Computed values

With vdW-DF2, we obtain for trigonal YFeI (space group P-3m1, #164) a magnetic moment of 1.08 μB per formula unit.
Calculations on Ti4N3 (space group Pm-3m) with r²SCAN yield a magnetic moment of 1.22 μB per formula unit.